Simulation summary

Ti$_{3}$MoRh$_{2}$ [No. 123] was studied in DFT (LDA), where its density of states N(E) averaged over approximately E$_{F}$ ± 0.2 eV equals 0.714 states/eV per atom.